First-principles data

Compound & Space group & Method & Volume [Å³ per atom] \\
\hline
Be$_2$Ba$_2$O$_3$Te & R32, No. 155 & PBE & 22 \\